According to r²SCAN, the 119Sn Mössbauer spectrum of Sr₂Pt₄CuSn₃ (P-4m2) has a mean IS (vs. CaSnO₃ or SnO₂) of 1.67 mm/s.

At the r²SCAN level, the 119Sn Mössbauer spectrum of Y₄RhSnGe₄ (C2/m) shows a mean IS (vs. CaSnO₃ or SnO₂) of 2.19 mm/s.

According to r²SCAN, the 119Sn Mössbauer spectrum of Li6Sn4O11 (P-1) has a mean IS (vs. CaSnO₃ or SnO₂) of 0.19 mm/s.

According to r2SCAN+rVV10, the 119Sn Mössbauer spectrum of Sn₃Bi (Immm) has a mean IS (vs. CaSnO₃ or SnO₂) of 2.63 mm/s.

According to r²SCAN, the 119Sn Mössbauer spectrum of SrNiSn3 (Cmmm) has a mean IS (vs. CaSnO₃ or SnO₂) of 1.99 mm/s.

According to r²SCAN, the 119Sn Mössbauer spectrum of La₂Ir₃AgSn₄ (P-4m2) has a mean IS (vs. CaSnO₃ or SnO₂) of 1.59 mm/s.

According to r²SCAN, the 119Sn Mössbauer spectrum of Ni₅RhIn₃Sn₃ (Pmm2) has a mean IS (vs. CaSnO₃ or SnO₂) of 1.91 mm/s.

According to r2SCAN+rVV10, the 119Sn Mössbauer spectrum of Sn₂H₃CPO₃Cl₂ (P-1) has a mean IS (vs. CaSnO₃ or SnO₂) of 3.61 mm/s.

At the r²SCAN level, the 119Sn Mössbauer spectrum of HoV6Sn6 (P6/mmm) shows a mean IS (vs. CaSnO₃ or SnO₂) of 1.79 mm/s.